Simulation summary

BiNb3(PO4)6 in R3 | r2SCAN | E above hull: 0.0 meV atom⁻¹ | cohesive energy of the solid: 5.74 eV atom⁻¹ | calculated density: 3.53 g/cm³ | formation energy per atom including spin-orbit coupling: -2.480 eV atom⁻¹
Pt3Se8 in R-3 | r2SCAN | formation enthalpy: -0.22 eV atom⁻¹
Ba2CaV2O8 in R-3m | PET-OMat-S+D3(BJ) (machine-learned potential) (remark: without LO-TO splitting) | highest optical phonon frequency at Γ: 918 cm^-1
La7Rh3 in P63mc | r2SCAN | elastic stiffness constant C11: 67.9 GPa | elastic stiffness constant C12: 41.9 GPa | elastic stiffness constant C13: 31.9 GPa | elastic stiffness constant C33: 64.2 GPa | elastic stiffness constant C44: 9.8 GPa
NaCaScCl6 in P-31c | r2SCAN+rVV10 shifted to the HSE06 gap | ordinary index no at 589 nm (E ⊥ c): 1.75 | nc(589 nm): 1.73
Li3Y3PuSe8 in R-3m | r2SCAN+rVV10 | E above hull: 40 meV atom⁻¹ | cohesive energy of the solid: 4.74 eV atom⁻¹ | calculated density: 5.27 g/cm³ | formation energy per atom including spin-orbit coupling: -1.857 eV atom⁻¹
Y2Zr3Si4 in P41212, (001) surface | r2SCAN | surface energy σ: 1.73 J m⁻²
NaLiCoBr4 in I-4 | r2SCAN+U+rVV10 shifted to the HSE06 gap | long-wavelength refractive index: 1.72 | ε∞: 2.95 | index of refraction at 589 nm: 1.75 | double refraction at long wavelengths: 0.054 | birefringence (λ = 589 nm): 0.060 | νd: 31